Formula; Space group; Case; Functional; Remark; Formation energy for EF in the middle of the band gap [eV]
SrCu₂O₂; I4₁/amd, tetragonal; Cu vacancy (V_{Cu}), under the most favorable growth conditions for the defect; r2SCAN with HSE06 band edges; further charges may be stable; 0.41
Nb₂O₅; P1, triclinic; interstitial H atom (Hᵢ), under the most favorable growth conditions for the defect; r2SCAN with HSE06 band edges; -; -1.11
tetragonal SrTiO₃; I4/mcm, tetragonal; interstitial O (Oᵢ), under the most favorable growth conditions for the defect; r2SCAN with HSE06 band edges; "further charges may be stable; By its imaginary polar vibration the perfect crystal would distort at 0 K, and these numbers are for the undistorted form"; 2.81
Ca₄As₃; Pbam, orthorhombic; S on the As site (S_{As}), 8i site at (0.16, 0.18, 0.23), under the growth conditions most favorable for the defect; r2SCAN+rVV10 with HSE06 band edges; further charges may be stable; 0.47
ZnBeSi₂N₄; I4̄, tetragonal; Li on the Zn site (Li_{Zn}), under the most favorable growth conditions for the defect; r2SCAN with HSE06 band edges; further charges may be stable; 1.01
paraelectric BaAl₂O₄; -; O vacancy (V_{O}), Wyckoff position 2c at (1/3, 2/3, 0.25), chemical potential limit giving the lowest defect formation energy; r2SCAN with HSE06 band edges; "further charges may be stable; The perfect crystal gains by a distortion that a defect or a carrier set off in another calculation, so it is probably unstable at 0 K, and these numbers are for the undistorted form"; 0.42
In₂AsP; P4̄m2, tetragonal; C on the As site (C_{As}), under the most favorable growth conditions for the defect; r2SCAN+rVV10 with HSE06 band edges; -; 2.52
GaAl₂Sb₃; Cc, monoclinic; C on the Sb site (C_{Sb}), 4a site (0.12, 0.25, 0.88), most favorable growth conditions for the defect; r2SCAN+rVV10 with HSE06 band edges; -; 1.48
ZnSiSb2; I-42d; interstitial Sb, in the growth that favours it most; r2SCAN+rVV10 with HSE06 band edges; -; 3.13
GaAl3Sb4; P-43m; Mg on Al's site, in the growth that favours it most; r2SCAN+rVV10 with HSE06 band edges; -; 0.44
LiMg₂InSe₄; Pmn2₁, orthorhombic; Se vacancy (V_{Se}), 4b position, fractional coordinates 0.25, 0.33, 0.12, optimal growth conditions for forming the defect; r2SCAN+rVV10 with HSE06 band edges; further charges may be stable; 1.74
Ba₂YGaTe₅; Cmc2₁, orthorhombic; Fe on the Ga site (Fe_{Ga}), under the most favorable growth conditions for the defect; r2SCAN+rVV10 with HSE06 band edges; -; 0.16
GeAs₂O₄; P2₁/c, monoclinic; interstitial As (Asᵢ), under the most favorable growth conditions for the defect; r2SCAN with HSE06 band edges; further charges may be stable; 2.01
Na₂Cu₂ZrS₄; C2/m, monoclinic; Mg on the Na site (Mg_{Na}), under the most favorable growth conditions for the defect; r2SCAN with HSE06 band edges; further charges may be stable; 1.26
CuZn₃InS₅; P1, triclinic; Cu vacancy (V_{Cu}), 1a site (0, 0, 0), most favorable growth conditions for the defect; r2SCAN with HSE06 band edges; -; 0.11
ZnAl₂GeN₄; I4̄2m, tetragonal; interstitial H atom (Hᵢ), under the most favorable growth conditions for the defect; r2SCAN with HSE06 band edges; -; 1.63